DFT results

Y2Se3 in C2/m (+1.5% biaxial strain in the (001) plane) was studied in PET-OMat-S (machine-learned potential), where its minimum optical phonon frequency ω_min at the Γ point (imaginary modes negative) equals 69.77 cm⁻¹. NbW₂Mo₅ in I4/mmm, no. 139 was studied in DFT (PBEsol), where its minimum optical phonon frequency ω_min at the Γ point (imaginary modes negative) equals 135.6 cm⁻¹, its ρ_ph(300 K) in the ab plane equals 4.472 μΩ-cm, its phonon-limited resistivity along the c axis at room temperature equals 4.450 μΩ-cm, its electron-phonon mass enhancement parameter λ equals 0.287 and its mean free path of electrons at room temperature equals 17.78 nm. MgHfPtZn in F4̄3m, no. 216 (at 15 GPa) was studied in WC, where its minimum optical phonon frequency ω_min at the Γ point (imaginary modes negative) equals 126.4 cm⁻¹. LaCuGa2Al4 in P4/mmm was studied in hybrid DFT (HSE06), where its minimum optical phonon frequency ω_min at the Γ point (imaginary modes negative) equals 76.00 cm⁻¹. LiIn2PS2 in I-4m2 was studied in PET-OMat-S (machine-learned potential), where its minimum optical phonon frequency ω_min at the Γ point (imaginary modes negative) equals 60.48 cm⁻¹, its lattice thermal conductivity at room temperature, averaged over x, y and z equals 14.09 W m⁻¹ K⁻¹, its lattice contribution to the thermal conductivity normal to the c axis at room temperature equals 18.39 W m⁻¹ K⁻¹ and its average κ_L at room temperature (isotopically pure) equals 14.20 W m⁻¹ K⁻¹. Pt₂GeO₆ in C2/m, no. 12 was studied in rVV10, where its minimum optical phonon frequency ω_min at the Γ point (imaginary modes negative) equals 103.2 cm⁻¹. Within PET-OMat-S (machine-learned potential), CuNiIn₃ in P3m1, no. 156 is found to have a minimum optical phonon frequency ω_min at the Γ point (imaginary modes negative) of 83.09 cm⁻¹. Within DFT (r2SCAN), Rh in P6₃/mmc, no. 194 is found to have a minimum optical phonon frequency ω_min at the Γ point (imaginary modes negative) of 91.47 cm⁻¹. Within DFT (r2SCAN), cubic double perovskite Cs₂InBiCl₆ is found to have a minimum optical phonon frequency ω_min at the Γ point (imaginary modes negative) of -37.57 cm⁻¹. Within PET-MAD-S 1.6 (machine-learned potential), orthorhombic Ag₃Sn is found to have a minimum optical phonon frequency ω_min at the Γ point (imaginary modes negative) of 56.08 cm⁻¹. MnCo in Pmma, no. 51 (at 2 GPa) was studied in hybrid DFT (HSE06), where its minimum optical phonon frequency ω_min at the Γ point (imaginary modes negative) equals 163.1 cm⁻¹. Within DFT (PBEsol), NbVB₈ in C2/m, no. 12 (at 12 GPa) is found to have a minimum optical phonon frequency ω_min at the Γ point (imaginary modes negative) of 244.3 cm⁻¹. Within DFT (r2SCAN), Nb₃B₄ in Immm, no. 71 (+3% shear strain between [010] and [001]) is found to have a minimum optical phonon frequency ω_min at the Γ point (imaginary modes negative) of 197.3 cm⁻¹. LiCa₄B₃N₆ in Im3̄m, no. 229 was studied in DFT (r2SCAN) (remark: doubtful: two programs disagree under PBEsol), where its minimum optical phonon frequency ω_min at the Γ point (imaginary modes negative) equals 140.7 cm⁻¹. Within hybrid DFT (HSE06), YNi₂Zn in R3̄m, no. 166 is found to have a minimum optical phonon frequency ω_min at the Γ point (imaginary modes negative) of 115.0 cm⁻¹. Within PET-OMAD-S (machine-learned potential), LiSc₂In in Cmcm, no. 63 is found to have a minimum optical phonon frequency ω_min at the Γ point (imaginary modes negative) of 45.46 cm⁻¹. InGa4AlN6 in P3m1 was studied in PET-OMAD-S (machine-learned potential), where its minimum optical phonon frequency ω_min at the Γ point (imaginary modes negative) equals 61.94 cm⁻¹. V4Al23 in P63/mmc was studied in SevenNet-0 (machine-learned potential), where its minimum optical phonon frequency ω_min at the Γ point (imaginary modes negative) equals 27.31 cm⁻¹. Pb4SSe2Te in C2/m was studied in optB88-vdW, where its minimum optical phonon frequency ω_min at the Γ point (imaginary modes negative) equals -27.80 cm⁻¹. CsIrTe₂ in R3̄m, no. 166 (+2.25% uniaxial strain along [0001]) was studied in DFT (r2SCAN), where its minimum optical phonon frequency ω_min at the Γ point (imaginary modes negative) equals 45.78 cm⁻¹, its orientationally averaged electronic relative permittivity ε_r,∞ equals 10.71 and its polarization-averaged long-wavelength refractive index equals 3.273. Within hybrid DFT (HSE06), GaMoO₄F in P4/nmm, no. 129 is found to have a minimum optical phonon frequency ω_min at the Γ point (imaginary modes negative) of -46.84 cm⁻¹. Within DFT (r2SCAN), CdPb₄SSe₄ in I4̄m2, no. 119 (on the lattice of CdHg4SSe4) is found to have a minimum optical phonon frequency ω_min at the Γ point (imaginary modes negative) of -95.38 cm⁻¹. VC in Cmcm, no. 63 (on the lattice of VB) was studied in DFT (PBEsol), where its minimum optical phonon frequency ω_min at the Γ point (imaginary modes negative) equals -107.1 cm⁻¹. Within DFT (r2SCAN), Co₂Si in Fm3̄m, no. 225 (-2% biaxial strain in the (001) plane) is found to have a minimum optical phonon frequency ω_min at the Γ point (imaginary modes negative) of 238.7 cm⁻¹.